Computed values

RbHgRhCl6 [P312]; r²SCAN+rVV10; electron DOS effective mass 12 mₑ; CB effective density of states at 300 K 1e+21 cm⁻³; energy difference between the first and second conduction bands 0.02 eV; hole effective mass mh* 7.9 mₑ; hole DOS mass mdh 14 mₑ; valence-band effective DOS at 300 K 1.3e+21 cm⁻³
Bi4FeS7 [C2/m]; r²SCAN; electron DOS effective mass 0.40 mₑ; CB effective density of states at 300 K 6.3e+18 cm⁻³; ΔE to next CB (same spin) 0.29 eV; hole effective mass mh* 28 mₑ; hole DOS mass mdh 14 mₑ; valence-band effective DOS at 300 K 1.4e+21 cm⁻³
BiInSe3 [R3m]; r²SCAN+rVV10; electron DOS effective mass 0.86 mₑ; CB effective density of states at 300 K 2e+19 cm⁻³; energy difference between the first and second conduction bands 1.27 eV; hole effective mass mh* 0.57 mₑ; hole DOS mass mdh 1.5 mₑ; valence-band effective DOS at 300 K 4.6e+19 cm⁻³
C12H10ClFN2O2 [P-1]; r²SCAN+rVV10; electron DOS effective mass 6.2 mₑ; CB effective density of states at 300 K 3.9e+20 cm⁻³; energy difference between the first and second conduction bands 0.01 eV; hole effective mass mh* 15 mₑ; hole DOS mass mdh 11 mₑ; valence-band effective DOS at 300 K 8.7e+20 cm⁻³